Computed values

Q: What does r2SCAN meta-GGA give for SrKBP2O8 (#9)?
A: The energy separation between the two highest valence bands is 0.00 eV.

Task: estimate the r2SCAN meta-GGA result for BiAc2K3O6 (#12).
Answer: energy separation between the two highest valence bands 0.44 eV

Q: What does r2SCAN meta-GGA give for ordered Ga0.25Al1.75O3 (#148)?
A: The energy separation between the two highest valence bands is 0.00 eV.

Q: What does r2SCAN+rVV10 give for Bi2MgSrBa (#36)?
A: The energy separation between the two highest valence bands is 0.13 eV.